PET-OMat-S (machine-learned potential) gives IrCoAl2 (P4/mmm) a unit cell volume (Z = 1) of 50.74 Å³. PET-OMAD-S (machine-learned potential) predicts that InAl₂P₃ (P3m1) has a unit cell volume of 132.1 Å³, a number of atoms in the cell of 6 and a volume per atom of 22.02 Å³. PET-OMAD-S (machine-learned potential) predicts that AgAl (P4/nmm) has a unit cell volume of 130.4 Å³, a number of formula units Z of 4 and a volume per atom of 16.30 Å³. r2SCAN gives Co₆RhPt (Fm3̄m) a unit cell volume (Z = 4) of 385.9 Å³. r2SCAN+rVV10 predicts that Sr₅Pt₂CuAgSb₄Cl₂ (R3m) has a unit cell volume (hexagonal axes, Z = 3) of 1218 Å³. r2SCAN+rVV10 gives LaZnPO (P4/nmm) a unit cell volume (8 atoms) of 143.0 Å³. PBE predicts that Ca₄Mn₄P₃ (Cmcm) has a unit cell volume of 839.1 Å³ and a number of atoms in the cell of 44. r2SCAN gives Zr4Co7Ge6 (Im-3m) a unit cell volume (Z = 2) of 479.1 Å³. r2SCAN+rVV10 predicts that RbAu₂Br₇ (C2) has a unit cell volume of 660.4 Å³ and a number of atoms in the cell of 20. r2SCAN predicts that Sc4N3 (R-3m) has a unit cell volume (hexagonal axes, Z = 3) of 281.8 Å³. PET-OMat-S (machine-learned potential) predicts that Au₂CdSnTe₄ (I4̄2m) has a unit cell volume of 550.3 Å³ and a number of formula units Z of 2. r2SCAN predicts that InAuSn (I4/mmm) has a unit cell volume (12 atoms) of 279.4 Å³. r2SCAN gives cesium cadmium bromide (P6₃/mmc) a unit cell volume of 352.7 Å³ and a number of atoms in the cell of 10. PBEsol gives ordered Ta₀.₇₅Nb₀.₂₅Zn (I4mm) a unit cell volume of 260.4 Å³ and a number of atoms in the cell of 16. PET-OMat-S (machine-learned potential) gives Cd₂MgSe₃ (Immm) a unit cell volume of 274.6 Å³, a number of atoms in the cell of 12 and a volume per atom of 22.88 Å³. r2SCAN gives Nb₄CuIn (I422) a unit cell volume of 214.0 Å³, a number of atoms in the cell of 12 and a volume per atom of 17.84 Å³. r2SCAN predicts that ScIn₃O₃ (P1) has a unit cell volume (77 atoms) of 1287 Å³ and a volume per atom of 16.72 Å³. r2SCAN gives Ta₃GaC₂ (P6₃/mmc) a unit cell volume (Z = 2) of 157.8 Å³. HSE06 gives Mn₄CuAgGa₂ (Pm) (remark: doubtful: the run may have ended in a false, metastable or unconverged electronic or spin state) a unit cell volume of 101.5 Å³ and a number of atoms in the cell of 8. HSE06 predicts that Hf2VGe2 (P4/mbm) has a unit cell volume (Z = 2) of 171.5 Å³. LDA gives Cd5S2Se2Te (R3m) a unit cell volume (hexagonal axes) of 813.9 Å³, a number of formula units Z of 3 and a volume per atom of 27.13 Å³. PBEsol predicts that VMo₂B₆ (R3̄m) has a unit cell volume (hexagonal axes, 27 atoms) of 225.4 Å³. r2SCAN gives YRh₄Ga₃ (P4/mmm) a unit cell volume (8 atoms) of 119.9 Å³ and a volume per atom of 14.99 Å³. PET-OMat-S (machine-learned potential) gives MgCdS₂ (P4/mmm) a unit cell volume of 78.09 Å³ and a number of formula units Z of 1.